{"formula": "tetragonal AsCeOZn", "sg": "P4/nmm", "xc": "DFT-r2SCAN", "density of electronic states at εF [per eV per atom]": 0.066}
{"formula": "Ca2Ni4ZnP3", "sg": "P-4m2", "xc": "DFT-r2SCAN", "density of electronic states at εF [per eV per atom]": 0.53}
{"formula": "monoclinic Ca4Co7FeO24Sr4", "sg": "Cm", "xc": "r2SCAN+U", "density of electronic states at εF [per eV per atom]": 0.097}
{"formula": "Sc2Al3Si2", "sg": "C2/m", "xc": "DFT-r2SCAN", "density of electronic states at εF [per eV per atom]": 0.28}